With r2SCAN+rVV10 shifted to the HSE06 gap, we obtain for (NH4)2HPO3·H2O (P21/c) a n_∞ of 1.49, an optical dielectric constant of 2.22, a n(589 nm) of 1.50, a birefringence in the long-wavelength limit of 0.014, a birefringence at a wavelength of 589 nm of 0.015 and an Abbe value of 72. With DFT-r2SCAN, we obtain for CuPt-type AgPt a N(E_F) with SOC of 0.39 per eV per atom.